Simulation summary

Formula, Space group, Functional, Spin splitting at the conduction edge in r2SCAN [meV], Linear coefficient of the conduction edge's spin splitting in r2SCAN [eV Å], Share of Rashba's pattern in the conduction edge's spins in r2SCAN [%], Share of the conduction edge's spins on one axis in r2SCAN [%], Overall share of the conduction edge's spins on one axis in r2SCAN [%], Valley splitting of the valence edge in r2SCAN [meV]
Mg11RuW12O48, P2, r²SCAN with spin-orbit coupling, 68, 0.35, 46, 100, 100, 0.000